| Crystal | Symmetry | Method | Result |
|---|---|---|---|
| Rh2BaSb2 | #139 | r2SCAN | unit cell volume (10 atoms) 249.9 Å³; volume per atom 24.99 Å³ |
| Ag5Cr | #12 | optB88-vdW | unit cell volume (12 atoms) 207.9 Å³ |
| TcVAcSrO6 | #11 | r2SCAN | unit cell volume 249.0 Å³; number of formula units Z 2 |
| AuLaBaSe3 | #63 | r2SCAN+rVV10 | unit cell volume 677.0 Å³; number of formula units Z 4; volume per atom 28.21 Å³ |
| CuO (copper monoxide) | #225 | r2SCAN-L | unit cell volume 74.82 Å³; number of formula units Z 4; volume per atom 9.352 Å³ |
| NbTiO4 | #65 | r2SCAN | unit cell volume (Z = 2) 133.8 Å³ |
| AuAgCs2F6 | #139 | SevenNet-l3i5+D3(BJ) (machine-learned potential) | unit cell volume 394.7 Å³; number of atoms in the cell 20 |
| Zn4CdSe2Te3 | #8 | PBEsol | unit cell volume 534.6 Å³; number of formula units Z 2 |